First-principles data

DFT-r2SCAN gives Bi3Ir3O11 (space group Pn-3) a volume of the conventional unit cell (Z = 4) of 831.0 Å³.
DFT-HSE06 predicts that C13H11Br2N2Sb (space group Cm, monoclinic) has a volume of the conventional unit cell (Z = 2) of 862.4 Å³.
DFT-r2SCAN predicts that Y3CuO5 (space group P6_3/mmc, hexagonal) has a volume of the conventional unit cell of 263.3 Å³ and a number of atoms in the cell of 18.
DFT-PBE gives Tb2FeGe4 (space group Cmcm, orthorhombic) a volume of the conventional unit cell (28 atoms) of 560.6 Å³.